PET-OMat-S (machine-learned potential) gives FePdAs (space group P4/nmm) a unit-cell volume (6 atoms) of 85.42 Å³ and a volume per atom of 14.24 Å³.
HSEsol predicts that orthorhombic Zr2Ru3IrSi2Ge (space group Amm2, no. 38) has a unit-cell volume of 265.9 Å³, a number of formula units Z of 2 and a volume per atom of 14.77 Å³.